double perovskite Ca$_2$InOsO$_6$, T = 600 K / DFT (r2SCAN) / cubic anharmonic force as a percentage of the harmonic force at classical thermal displacements: 22 / percent of heat-carrying phonon scattering due to four-phonon processes: 16 / wave-like tunneling share of κ$_L$ in percent: 24
orthorhombic LaScO3 (Pnma), at 300 K / DFT (r2SCAN) / cubic anharmonic force as a percentage of the harmonic force at classical thermal displacements: 14 / percent of heat-carrying phonon scattering due to four-phonon processes: 7 / wave-like tunneling share of κ$_L$ in percent: 8
ScAs3O9 (Cc), at 600 K / DFT (r2SCAN) / cubic anharmonic force as a percentage of the harmonic force at classical thermal displacements: 22 / percent of heat-carrying phonon scattering due to four-phonon processes: 41 / wave-like tunneling share of κ$_L$ in percent: 57
K3Ho(PO4)2 (P21/m), at 600 K / DFT (r2SCAN) / cubic anharmonic force as a percentage of the harmonic force at classical thermal displacements: 20
EuCuTeO$_6$ (#163), T = 300 K / DFT (r2SCAN) / cubic anharmonic force as a percentage of the harmonic force at classical thermal displacements: 15 / percent of heat-carrying phonon scattering due to four-phonon processes: 3 / wave-like tunneling share of κ$_L$ in percent: 3
Sr$_2$P$_2$TeO$_9$ (#2), T = 600 K / DFT (r2SCAN) / cubic anharmonic force as a percentage of the harmonic force at classical thermal displacements: 19 / percent of heat-carrying phonon scattering due to four-phonon processes: 26 / wave-like tunneling share of κ$_L$ in percent: 52
SrMnO(BO$_3$) (#62), T = 300 K / r2SCAN+U / cubic anharmonic force as a percentage of the harmonic force at classical thermal displacements: 14 / percent of heat-carrying phonon scattering due to four-phonon processes: 11 / wave-like tunneling share of κ$_L$ in percent: 12
copper sulfate (#11), T = 300 K / r2SCAN+rVV10 / cubic anharmonic force as a percentage of the harmonic force at classical thermal displacements: 15 / percent of heat-carrying phonon scattering due to four-phonon processes: 19 / wave-like tunneling share of κ$_L$ in percent: 14
Sr$_2$PtRuO$_6$ (#12), T = 300 K / DFT (r2SCAN) / cubic anharmonic force as a percentage of the harmonic force at classical thermal displacements: 17 / percent of heat-carrying phonon scattering due to four-phonon processes: 9 / wave-like tunneling share of κ$_L$ in percent: 4
Ba$_2$Mo$_3$O$_{10}$ (#12), T = 300 K / r2SCAN+U / cubic anharmonic force as a percentage of the harmonic force at classical thermal displacements: 16 / percent of heat-carrying phonon scattering due to four-phonon processes: 21 / wave-like tunneling share of κ$_L$ in percent: 40
MnTi(PO$_4$)$_2$ (#11), T = 600 K / r2SCAN+U / cubic anharmonic force as a percentage of the harmonic force at classical thermal displacements: 18 / percent of heat-carrying phonon scattering due to four-phonon processes: 16 / wave-like tunneling share of κ$_L$ in percent: 20
Sr$_2$ZnPN (#11), T = 300 K / DFT (r2SCAN) / cubic anharmonic force as a percentage of the harmonic force at classical thermal displacements: 19 / percent of heat-carrying phonon scattering due to four-phonon processes: 6 / wave-like tunneling share of κ$_L$ in percent: 3
ZrFeRhAl (#216), T = 300 K / DFT (r2SCAN) / cubic anharmonic force as a percentage of the harmonic force at classical thermal displacements: 11 / percent of heat-carrying phonon scattering due to four-phonon processes: 4 / wave-like tunneling share of κ$_L$ in percent: 0.00
IrAsS (#29), T = 300 K / DFT (r2SCAN) / cubic anharmonic force as a percentage of the harmonic force at classical thermal displacements: 10 / percent of heat-carrying phonon scattering due to four-phonon processes: 2 / wave-like tunneling share of κ$_L$ in percent: 0.00
LaMn$_2$SiN (#63), T = 600 K / DFT (r2SCAN) / cubic anharmonic force as a percentage of the harmonic force at classical thermal displacements: 23 / percent of heat-carrying phonon scattering due to four-phonon processes: 6 / wave-like tunneling share of κ$_L$ in percent: 3
Sr$_2$ZnBiSb (#36), T = 300 K / r2SCAN+rVV10 / cubic anharmonic force as a percentage of the harmonic force at classical thermal displacements: 20 / percent of heat-carrying phonon scattering due to four-phonon processes: 10 / wave-like tunneling share of κ$_L$ in percent: 13
Mg2Al2Te2Se3 (P-3m1), at 300 K / r2SCAN+rVV10 / cubic anharmonic force as a percentage of the harmonic force at classical thermal displacements: 20 / percent of heat-carrying phonon scattering due to four-phonon processes: 10 / wave-like tunneling share of κ$_L$ in percent: 4
MgZnS2 (Cm), at 300 K / DFT (r2SCAN) / cubic anharmonic force as a percentage of the harmonic force at classical thermal displacements: 21 / percent of heat-carrying phonon scattering due to four-phonon processes: 8 / wave-like tunneling share of κ$_L$ in percent: 1
SrAlIO$_6$ (#163), T = 600 K / DFT (r2SCAN) / cubic anharmonic force as a percentage of the harmonic force at classical thermal displacements: 17 / percent of heat-carrying phonon scattering due to four-phonon processes: 7 / wave-like tunneling share of κ$_L$ in percent: 9
β-MnNi, T = 300 K / DFT (r2SCAN) / cubic anharmonic force as a percentage of the harmonic force at classical thermal displacements: 13 / percent of heat-carrying phonon scattering due to four-phonon processes: 13 / wave-like tunneling share of κ$_L$ in percent: 0.00
MgScGaO4 (Imma), at 300 K / DFT (r2SCAN) / cubic anharmonic force as a percentage of the harmonic force at classical thermal displacements: 17 / percent of heat-carrying phonon scattering due to four-phonon processes: 3 / wave-like tunneling share of κ$_L$ in percent: 2
NaCrSeS (#160), T = 600 K / DFT (r2SCAN) / cubic anharmonic force as a percentage of the harmonic force at classical thermal displacements: 25 / percent of heat-carrying phonon scattering due to four-phonon processes: 17 / wave-like tunneling share of κ$_L$ in percent: 5
Zn2GaTaN4 (Pmn21), at 300 K / DFT (r2SCAN) / cubic anharmonic force as a percentage of the harmonic force at classical thermal displacements: 15 / percent of heat-carrying phonon scattering due to four-phonon processes: 5 / wave-like tunneling share of κ$_L$ in percent: 0.00
BaIn$_2$Se$_4$ (#97), T = 600 K / r2SCAN+rVV10 / cubic anharmonic force as a percentage of the harmonic force at classical thermal displacements: 29 / percent of heat-carrying phonon scattering due to four-phonon processes: 17 / wave-like tunneling share of κ$_L$ in percent: 13